DFT results

C3GeSi3Sn (P3m1, trigonal)
functional: DFT-PBEsol
cell volume V (Z = 1): 111.6 Å³

HgCd2S2Se (P3m1)
functional: MACE-MPA-0 (machine-learned potential)
cell volume V (Z = 1): 167.2 Å³